Q: What does MACE-MPA-0 (machine-learned potential) give for ScInN2 in C2/m?
A: The unit cell volume is 292.5 Å³, the number of atoms in the cell is 24 and the volume per atom is 12.19 Å³.

Task: estimate the r²SCAN result for MgScGaO$_4$ in R3m, rhombohedral.
Answer: unit cell volume (hexagonal axes, 21 atoms) 235.8 Å³ and volume per atom 11.23 Å³

Task: estimate the PBEsol result for ordered InSb$_{0.5}$As$_{0.5}$ in P$\bar{4}$m2, tetragonal.
Answer: unit cell volume (4 atoms) 124.4 Å³

Task: estimate the PBEsol result for MgZn3O4 in P3m1.
Answer: unit cell volume 94.87 Å³ and number of formula units Z 1